DFT results

| crystal | space group | system | measured | method | remark | result |
|---|---|---|---|---|---|---|
| beta-BaV2(P2O7)2 | - | (01-1) slab, terminated by O (out of VO), with V (out of VO) and O beneath, from the bulk band edges | - | hybrid DFT (HSE06) | - | surface ionization energy 6.7 eV |
| Cu3Ag | P4/nmm | - | - | DFT (r2SCAN) | - | pressure coefficient of the highest-frequency mode 3.5 cm-1/GPa; Grüneisen constant of the highest-frequency vibration 1.98; lowest mode Grüneisen parameter γ_i, excluding modes below 50 cm-1 1.94; volumetric elastic modulus 140 GPa |
| ScCr6Ge6 | Amm2 | - | - | DFT (r2SCAN) | - | average self-force constant of Sc 85 N/m; average self-force constant of Cr 157 N/m; average self-force constant of Ge 129 N/m |
| quartz (SiO2) | P3221 | V_O–S_O complex | - | hybrid DFT (HSE06) | S_O–v_O(-2) has rearranged away from the named sites; the host may rearrange around S_O–v_O(-2); shallow levels aren't counted | lowest charge at which the defect is stable -2 e |
| beta-PbO2 | P42/mnm | - | formation enthalpy = -277.4 kJ/mol (tetragonal, 298 K) | PET-MAD (a learned potential that was trained on r2SCAN), at its own relaxed structure and not DFT's | - | enthalpy of formation -1.0 eV per atom |
| Os4Au5 | I4/mmm | - | - | TM | - | enthalpy of formation 0.5 eV per atom |
| Y3MgCu8 | R3m | - | - | DFT (r2SCAN) | - | Y 4d projected DOS at the Fermi level (states/eV per Y atom) 1.13; Cu 3d projected DOS at the Fermi level (states/eV per Cu atom) 0.16 |
| NiMnSe2 | P-4m2 | - | - | hybrid DFT (HSE06) | - | computed band gap in one spin channel 2.67 eV |
| a-Ge33.33O66.67 | - | S_O defect, mean across sites | - | hybrid DFT (HSE06) | this method failed its lab check; a learned potential made the glass | defect U_eff, charge state +1 -1.00 eV; defect U_eff, charge state 0 4.72 eV |
| YIr2Al2 | P4/nmm | - | - | DFT (r2SCAN) | - | d_NN(Ir–Al) 2.44 angstrom; d_NN(Y–Ir) 3.16 angstrom |
| BaIn2ZrF8 | P2/m | - | - | DFT (r2SCAN) | - | effective mass of electrons 0.71 mₑ |
| CdBeS2 | I-42d | - | - | HSE06 with spin-orbit coupling where it matters, averaged at 300 K, over all directions | - | average hole effective mass (HSE06) 0.84 mₑ |
| InFeIr2 | P4/mmm | 33% unlike-species pairs, P4/mmm ordering | - | MACE-MPA-0 (machine-learned potential) | - | total energy with respect to the Fm-3m-ordered phase -64.04 meV/atom |
| SrLaAg2Ga2 | P-3m1 | under uniaxial strain of +2.4% in the [11-20] direction | - | DFT (PBEsol) | - | D(E) averaged from about 0.2 eV below to about 0.2 eV above E_F 0.803 states/eV per atom; σ_uniaxial (tensile > 0) 1.615 GPa |
| CsNO2 | C2 | - | - | DFT (PBEsol) | - | mean atomic volume 24 Å³/atom |
| Ba2FeUO6 | Fm-3m | at 600 K | - | r2SCAN+U | - | size of cubic forces relative to harmonic forces in per cent for classical thermal motion 19; four-phonon scattering as a percentage of all scattering of heat-carrying phonons 21; off-diagonal contribution to lattice thermal conductivity in percent 20 |
| LiGeF5 | C2/c | - | - | r2SCAN with spin–orbit coupling | - | spin splitting of the valence band 0.00 meV; VB spin-splitting coefficient α 0.00 eV Å; conduction-band spin splitting Δ_c 0.00 meV; CB spin-splitting coefficient α 0.00 eV Å |
| WCrP2 | Pmc21 | - | - | DFT (r2SCAN) | - | bulk elastic modulus 149 GPa |
| LiNpSb2O8 | Cmmm | - | - | r2SCAN+U | - | principal EFG component V_zz at the Li site -0.112 ×10²¹ V/m²; asymmetry parameter η of the Li EFG tensor 0.50; magnitude of the Li quadrupole coupling constant 0.108 MHz; highest NQR transition frequency for Li 0.056 MHz; principal EFG component V_zz at the Sb site 6.88 ×10²¹ V/m²; asymmetry parameter η of the Sb EFG tensor 0.53 |
| Na2LuMoO4(PO4) | Ibca | Mo on Lu's site, in the growth that favours it most | - | r2SCAN with HSE06 band edges | - | defect formation energy at the valence band maximum (q = +3) -6.00 eV; defect formation energy at the valence band maximum (q = +2) -4.43 eV; defect formation energy at the valence band maximum (q = +1) -2.03 eV; defect formation energy at the valence band maximum (q = 0) 1.67 eV |
| MgZnGe2O6 | C2/c | at T = 600 K | - | DFT (r2SCAN) | - | size of cubic forces relative to harmonic forces in per cent for classical thermal motion 21; four-phonon scattering as a percentage of all scattering of heat-carrying phonons 16; off-diagonal contribution to lattice thermal conductivity in percent 22 |
| SnSiO4 | Cmcm | - | - | DFT (r2SCAN) | - | calculated density 4.96 g/cm3; decomposition energy (negative if stable) 118 meV/atom; cohesive energy 5.54 eV per atom |
| Ca2LaNi | Amm2 | - | - | DFT (r2SCAN) | - | bare intraband plasma frequency ħω_p 3.16 eV; minimum Drude plasma frequency over polarization directions 2.15 eV; lowest volume plasmon energy E_p 9.98 eV; plasmonic quality factor −ε_1/ε_2 at 633 nm 0.42; solar absorptance of an opaque sample 40 %; visible light transmittance of a 10 nm film 37 % |
| defect chalcopyrite ZnGa2Te4 | I-4 | Si_Ga defect, 2b (0, 0, 0.5) | - | DD-RSH-CAM | - | ε(+/0) − E_v 1.60 eV; donor ionization energy (+/0) 0.36 eV; acceptor ionization energy (0/-) 1.73 eV; E_c − ε(0/-) 0.24 eV |
| Fe3Pd5 | P4/mmm | under uniaxial strain of -0.8% in the [100] direction | - | DFT (PBEsol) | - | unit cell dimension c 14.93 angstrom; calculated density 10.75 g/cm3; average nearest-neighbour interatomic distance 2.613 angstrom; minimum distance from Fe to its nearest neighbors 2.607 angstrom; longest center-to-vertex distance in the Fe coordination polyhedron 2.701 angstrom; average Poisson strain 0.231 % |
| BaYAgTe2Se | Cmcm | - | - | r2SCAN+rVV10 | - | single-crystal elastic constant C44 25.3 GPa; single-crystal elastic constant C55 24.7 GPa; single-crystal elastic constant C66 33.6 GPa |
| Pd2CuAl | P4/mmm | - | - | DFT (r2SCAN) | - | reflectivity at 450 nm 51 %; reflectivity at 550 nm 60 %; reflectivity at 633 nm 62 %; reflectivity at 650 nm 63 % |
| K4IBr3 | Cmmm | - | - | r2SCAN+rVV10 | - | n-type DOS effective mass 0.37 mₑ; CB effective density of states at 300 K 5.7e+18 per cm³; splitting between the lowest and second-lowest conduction bands 0.99 eV; effective mass of holes 2.3 mₑ; DOS effective mass m*_DOS (holes) 4.1 mₑ; effective density of states in the valence band at 300 K 2.1e+20 per cm³ |
| Bi2ZnTiO6 | Cm | conduction electrons | - | HSE06 with spin–orbit coupling | - | maximum S²σ/τ at 600 K 10 ×10¹⁰ W/(m K² s); maximum S²σ/τ at 900 K 21 ×10¹⁰ W/(m K² s) |
| LiFeP | P4/nmm | - | - | DFT (r2SCAN) | - | real part of the dielectric function at 633 nm 5.7; imaginary part of the dielectric constant at a wavelength of 633 nm 15 |
| GdIn7Se20 | P21 | - | - | r2SCAN+rVV10 | - | bulk elastic modulus 17 GPa |
| GeSi7 | P-4m2 | - | - | DFT (r2SCAN) | - | lattice constant a 3.864 angstrom; unit cell dimension c 10.93 angstrom; calculated density 2.739 g/cm3; average nearest-neighbour interatomic distance 2.362 angstrom |